- SnFeLa [No. 129]: r2SCAN bulk modulus 61 GPa
- LiBi [P4/mmm]: r2SCAN field gradient Vzz (Li) -0.01 ×10²¹ V/m², field gradient Vzz (Bi) -53.7 ×10²¹ V/m², field gradient's asymmetry (Bi) 0.00, quadrupole coupling size (Bi) 548 MHz, highest NQR line (Bi) 91.4 MHz
- TaCoBa4O8 [No. 65], substitutional K on the Ba site (site 2 of 2), 1 in 12: HSE06 (remark: doubtful: the step to a band edge, which was taken from another method's bands, may not hold here) calculated widest gap near the Fermi level 0.851 eV
- PtSeTe [P-3m1]: optB88-vdW lowest optical phonon at the zone centre (negative if imaginary) 36.02 cm⁻¹
- ZrSc2Cs3Te6 [No. 12]: HSE06 calculated band gap 0.00 eV
- InOBr [No. 59]: r²SCAN+rVV10 electrons per atom (filled shells, Br 4p) 5.3, band centre from the valence band top (filled shells, Br 4p) -1.24 eV
- tungsten(110) (Im-3m) on a rhombohedral strontium cyanamide (01-12) substrate: r²SCAN+rVV10 shortest distance across 2.12 Å, interface dipole 2.71 eV
- GaAgLa2Se5 [No. 36]: r²SCAN+rVV10 mean Bader charge (Ag) 0.36 e, mean Bader charge (La) 1.84 e, mean Bader charge (Ga) 1.06 e, mean Bader charge (Se) -1.02 e